We ran r²SCAN on Ga₃O₃(AsO₄) (R3m, no. 160) and found that its Ga-site Vzz is -4.73 ×10²¹ V/m², its Ga-site field-gradient asymmetry parameter is 0.30, its Ga quadrupolar coupling constant CQ (absolute value) is 19.6 MHz, its highest NQR transition frequency for Ga is 9.93 MHz, its As-site Vzz is 8.14 ×10²¹ V/m² and its As-site field-gradient asymmetry parameter is 0.00.
When Nb₂Sn₃Ge (Fdd2, no. 43) is calculated with PET-MAD-S 1.6 (machine-learned potential), the V/N is 21.3 Å^3/atom.
We ran r²SCAN on Sn₆SiO₈ (P6₃mc, no. 186) (remark: no self-trapped carrier was found) and found that its electron self-trapping energy is 0.00 eV.
We ran r²SCAN+SOC on Cu₂ZnSnTe₂Se₂ (C2, no. 5) (remark: The undoped crystal's own electrons and holes change the coefficient by 10 μV/K or more up to 10¹⁹ per cm³ at 300 K, up to 10²⁰ at 600 K and up to 10²⁰ at 900 K, and the second set's often at heavier doping and lower temperature too. Those values, of which some even have their sign reversed, hang on the gap, and on giving electrons and holes the same relaxation time. r2SCAN usually makes a gap too narrow. HSE06 gives these bands a gap of 0.50 eV) and found that its Seebeck coefficient S of the undoped material in its most conductive direction at 300 K is -77 μV/K, its Seebeck coefficient S of the undoped material in its most conductive direction at 600 K is -70 μV/K, its Seebeck coefficient S of the undoped material in its most conductive direction at 900 K is -57 μV/K, its undoped Seebeck coefficient along the second-best conducting direction at 300 K is -108 μV/K, its undoped Seebeck coefficient along the second-best conducting direction at 600 K is -83 μV/K and its undoped Seebeck coefficient along the second-best conducting direction at 900 K is -64 μV/K.
We ran r²SCAN+rVV10 on Bi4MnTe7 (C2/m) and found that its average electron effective mass is 0.21 m₀.
We ran r²SCAN+rVV10 with HSE06 band edges on a V_Al center in Ag₂GaAlSe₄ (I-4, no. 82) and found that its transition level ε(2-/3-) measured from the VBM is 1.43 eV and its transition level ε(2-/3-) measured down from the CBM is 0.45 eV.
We ran r²SCAN+rVV10 on La6GeAs2Te3 (C2/m) and found that its shear modulus G is 36.1 GPa, its Young modulus is 91.2 GPa, its Poisson's ratio is 0.26, its mass density is 6.26 g cm⁻³, its bulk modulus B is 63.7 GPa and its universal anisotropy is 1.6.
We ran r²SCAN on Y₂MnCoSi₂ (P-4m2, no. 115) and found that its mean Mn spin magnetic moment including the spin polarization it induces is 3.17 μB and its mean Co spin magnetic moment including the spin polarization it induces is 0.65 μB.